Calculated properties

* BS (space group P63/mmc, no. 194): RPA@r2SCAN energy relative to the R-3m phase 1439 meV atom⁻¹